DFT results

InGaUO6 in P312 | r2SCAN meta-GGA | formation energy -2.47 eV per atom
hexagonal UNi$_2$Al$_3$ in P6/mmm, #191 | r2SCAN meta-GGA | formation energy -0.53 eV per atom
D019 WIr3 in P63/mmc | DFT (PBE) | formation energy -0.35 eV per atom
Zn2InSc3O8 in R-3m | r2SCAN meta-GGA (remark: doubtful) | formation energy -2.84 eV per atom